Simulation summary

crystal & space group & theory & result \\
\hline
trigonal InBN$_2$ & P3m1 & DFT (PBE) & unit cell volume (Z = 2) 85.82 Å³; volume per atom 10.73 Å³ \\
hexagonal La$_2$HfN$_2$O$_2$ & P$\bar{6}$m2 & r2SCAN meta-GGA & cell volume V 112.4 Å³; number of formula units Z 1; volume per atom 16.05 Å³ \\
YCu4In & F-43m & r2SCAN meta-GGA & volume of the unit cell (Z = 4) 369.8 Å³ \\
CaIr2SiGe & I4mm & HSE06 hybrid DFT & volume of the unit cell 171.8 Å³; number of atoms in the cell 10; volume per atom 17.18 Å³ \\